Calculated properties

Task: estimate the r²SCAN+rVV10 result for the Mössbauer hyperfine parameters of 121Sb in Sn6SbSe3S2 (space group C2/m, #12).
Answer: Sb IS vs. InSb -0.15 mm/s, quadrupole coupling eQV_zz at the Sb site -3.87 mm/s, principal component of the electric field gradient at the antimony site 8.84 ×10²¹ V/m² and (Vxx − Vyy)/Vzz at the Sb site 0.61

Q: What does DFT (r2SCAN) give for the Mössbauer hyperfine parameters of 121Sb in Zr3Pt3Sb4 (space group I-43d, #220)?
A: The Sb IS vs. InSb is 1.27 mm/s, the quadrupole coupling eQV_zz at the Sb site is 6.63 mm/s, the principal component of the electric field gradient at the antimony site is -15.1 ×10²¹ V/m² and the (Vxx − Vyy)/Vzz at the Sb site is 0.00.